Cs12O3Te2 (space group P21/m)
functional: r²SCAN+rVV10
total spin moment per formula unit: 0.00 μB

NiMnTe3 (space group P-3, #147)
functional: r²SCAN+rVV10
total spin moment per formula unit: 0.00 μB